DFT results

We ran r2SCAN on Rb2FeBr5 (I4mm) (remark: not the ground state) and found that its calculated electronic band gap is 1.2 eV.
When Ba$_4$PtO$_6$ (No. 167) is calculated with r2SCAN shifted to the HSE06 gap, the n$_o$(589 nm) is 2.15 and the index of refraction for c-polarized light (589 nm) is 2.18.
We ran r2SCAN on Zr$_5$SbAs$_2$ (No. 140) and found that its bulk modulus B$_0$ is 132 GPa.
We ran PBEsol + spin-orbit coupling on Nb$_2$Sn (No. 139) and found that its ħΩ_p is 4.0 eV, its root mean square electron velocity on the Fermi surface is 0.49 ×10⁶ m/s, its logarithmic average phonon frequency ω$_{log}$ is 19 meV, its root-mean-square phonon energy ħω_2 weighted by electron–phonon coupling is 21 meV, its λ⟨ω²⟩ is 130 meV² and its phonon energy at which the cumulative electron-phonon coupling λ(ω) reaches half its total is 21 meV.
We ran r2SCAN on Sc$_5$GaSi$_2$ (No. 140) and found that its ħω_p is 1.70 eV, its root-mean-square Fermi velocity is 2.03 ×10⁵ m/s, its λ × ρ$_0$ is 38.5 ×10⁻¹⁶ Ω m², its minimum plasma energy ħω_p is 1.48 eV, its maximum plasma frequency is 1.80 eV and its product of resistivity and electron mean free path along the most favourable axis is 35.5 ×10⁻¹⁶ Ω m².
We ran r2SCAN on ErMo$_2$Al$_4$ (No. 139) and found that its unscreened plasma energy of the conduction electrons is 3.60 eV, its unscreened plasma energy (minimum over polarisation directions) is 3.40 eV, its energy of the lowest plasmon mode is 17.26 eV, its absorptance averaged over the solar spectrum in the opaque limit is 46 %, its fraction of daylight transmitted by a 10-nm-thick film is 28 % and its hyperbolic spectral bandwidth Δ(ħω) is 0.00 eV.
We ran r2SCAN on GdNi$_2$ (No. 227) and found that its largest atomic magnetic moment is 7.13 μ_B, its saturation magnetisation μ_0M_s is 1.80 T, its abs(P(E$_F$)) is 19 % and its energetic preference for ferromagnetism over the lowest-lying alternative ordering is 8 meV per magnetic atom. When it is measured, the saturation magnetisation is 1.696 T (MgCu2 type, 0 K).
When SmRu$_2$CP (No. 63) is calculated with r2SCAN, the unscreened plasma energy of the conduction electrons is 3.16 eV, the unscreened plasma energy (minimum over polarisation directions) is 2.38 eV, the energy of the lowest plasmon mode is 18.99 eV, the absorptance averaged over the solar spectrum in the opaque limit is 47 %, the fraction of daylight transmitted by a 10-nm-thick film is 24 % and the hyperbolic spectral bandwidth Δ(ħω) is 0.02 eV.
When a lithium-on-strontium substitution (Li$_{\mathrm{Sr}}$) in Sr$_3$Ge$_2$B$_6$O$_{16}$ (No. 2) (Wyckoff site 1a, (x, y, z) = (0, 0, 0), atomic chemical potentials minimizing the defect formation energy) is calculated with r2SCAN with HSE06 band edges (remark: further charges may be stable), the midgap formation energy is 0.62 eV.
We ran r2SCAN+rVV10 on amorphous Si64La22Mg8K6 oxide (remark: a learned potential made the glass) and found that its isochoric specific heat capacity from harmonic phonons at 500 K is 0.696 J/g·K and its isochoric specific heat capacity from harmonic phonons at 600 K is 0.733 J/g·K.
When FeRh$_2$ (No. 139) is calculated with r2SCAN, the net magnetization is 0.0 μ_B/atom.
When C14H12N2NiO4 (P21/c) is calculated with r2SCAN+rVV10, the energy offset between the first and second valence bands is 0.00 eV.
When conduction-band electrons in Na$_2$SeO$_4$ (No. 70) is calculated with HSE06 + spin-orbit coupling, the thermopower S with 1e+18 carriers/cm³ at 600 K is -497 μV/K, the thermopower S with 1e+19 carriers/cm³ at 600 K is -302 μV/K and the thermopower S with 1e+20 carriers/cm³ at 600 K is -126 μV/K.
When Cd$_3$ZnO$_4$ (No. 31) is calculated with r2SCAN, the rms displacement of O along the a axis at 298 K is 0.104 Å, the root-mean-square displacement of oxygen atoms along b at 298 K is 0.107 Å and the √⟨u_c²⟩ of O at 298 K is 0.107 Å.
We ran r2SCAN on Sc$_2$Mg$_2$Ag$_2$AuTl (No. 115) and found that its reflectance (λ = 450 nm) is 44 %, its reflectance (λ = 550 nm) is 40 %, its reflectance (λ = 633 nm) is 51 % and its reflectance (λ = 650 nm) is 53 %.
When BaNi$_2$As$_4$ (No. 71) is calculated with r2SCAN, the Ba 5d PDOS at E$_F$ (states/eV/Ba atom) is 0.11, the Ni 3d PDOS at E$_F$ (states/eV/Ni atom) is 0.38, the As 4s PDOS at E$_F$ (states/eV/As atom) is 0.020 and the As 4p PDOS at E$_F$ (states/eV/As atom) is 0.20.
We ran v2-sregTM on NiMoO$_3$ (No. 148) (under biaxial strain of +2% in the (0001) plane) and found that its electronic density of states near the Fermi level (within about 0.2 eV) is 0.371 states/eV per atom, its spin polarization ratio near the Fermi energy is 55.69 % and its largest local spin magnetic moment μ$_{spin}$ is 1.385 μ_B.
We ran r2SCAN on FeRh$_2$Al$_3$ (No. 123) (+1.8% [100]/[001] shear strain) and found that its calculated electronic band gap is 0.0 eV.
We ran HSE06 on CuMgInTe$_3$ (No. 8) and found that its atomic volume is 32 Å3/atom.
We ran r2SCAN + spin-orbit coupling on conduction-band electrons in KAlTe$_2$ (No. 140) and found that its thermopower S with 1e+18 carriers/cm³ at 900 K is -536 μV/K, its thermopower S with 1e+19 carriers/cm³ at 900 K is -342 μV/K, its thermopower S with 1e+20 carriers/cm³ at 900 K is -180 μV/K and its thermopower S with 1e+21 carriers/cm³ at 900 K is -89 μV/K.
When SmAlO3 (Pnma) is calculated with r2SCAN0, the bulk modulus B$_0$ is 210 GPa. In the lab, it shows a bulk modulus of 198 GPa (perovskite, isotropic aggregate).
We ran r2SCAN+rVV10 on Sr$_6$P$_3$N (No. 148) and found that its elastic modulus c$_{11}$ is 70.5 GPa, its elastic modulus c$_{12}$ is 28.9 GPa, its elastic modulus c$_{13}$ is 31.1 GPa, its elastic modulus c$_{33}$ is 31.5 GPa, its elastic modulus c$_{44}$ is 14.8 GPa and its elastic modulus c$_{14}$ is -2.5 GPa.
We ran PBEsol on NbW$_5$Mo (No. 42) (under biaxial strain of +2.25% in the (001) plane) and found that its atomic volume is 16 Å3/atom.
When Tb$_3$OsO$_7$ (No. 63) is calculated with r2SCAN, the m$_h$* along b is 5.5 m₀, the a-axis hole effective mass is 11 m₀ and the hole effective mass along c is 43 m₀.
When Dy$_2$Co(SO$_4$)$_2$(TeO$_3$)$_2$ (No. 2) is calculated with r2SCAN+U, the fully spin-polarised energy range at the top of the valence band is 0.04 eV and the opposite-spin conduction band edge above the CBM is 0.37 eV.
We ran r2SCAN on Zr$_2$Fe$_3$Ni (No. 166) and found that its elastic modulus c$_{11}$ is 237 GPa, its elastic modulus c$_{12}$ is 97.0 GPa, its elastic modulus c$_{13}$ is 83.3 GPa, its elastic modulus c$_{33}$ is 284 GPa, its elastic modulus c$_{44}$ is 67.1 GPa and its elastic modulus c$_{14}$ is 1.3 GPa.
We ran r2SCAN+rVV10 on C$_{10}$H$_9$N$_3$O$_2$ (No. 2) and found that its energy offset between the first and second valence bands is 0.00 eV.
We ran r2SCAN+rVV10 on AlSiTe$_3$ (No. 162) (temperature: 300 K) and found that its median MFP of heat-carrying phonons is 55 nm, its median speed of heat-carrying phonons is 2.1 km/s and its thermal-conductivity-weighted median phonon lifetime is 19 ps.
When Ag$_2$HgSiOTe$_2$Se (No. 8) is calculated with HSE06, the calculated electronic band gap is 1.2 eV.
When FeV$_{16}$O$_{41}$ (No. 25) is calculated with r2SCAN+U+rVV10, the calculated electronic band gap is 0.3 eV.
When ZrPdGe (No. 62) is calculated with r2SCAN, the atomic volume is 17 Å3/atom.
When SrGa$_{12}$O$_{19}$ (No. 186) is calculated with r2SCAN shifted to the HSE06 gap, the direct-transition absorption onset at α = 1 × 10⁴ cm⁻¹ is 4.52 eV, the calculated E$_{onset}$ − E$_g$ is 0.54 eV, the direct-transition absorption onset at α = 10 × 10⁴ cm⁻¹ is 5.57 eV, the coefficient of direct absorption for 589 nm light is 0.00 per μm and the limiting efficiency of a 0.5-micrometre-thick solar cell based on the direct absorption spectrum is 0.0 %.